Calculated properties

Compound & Space group & Functional & Absorption cross section per particle volume (C$_{abs}$/V) for a small sphere immersed in water, 400 to 700 nm [μm²/μm³] & Absorption cross section per particle volume (C$_{abs}$/V) for a small sphere immersed in water, 700 to 1350 nm [μm²/μm³] \\
\hline
MgIrPt$_2$ & Cmmm, no. 65 & DFT (r2SCAN) & 16 & 3.5 \\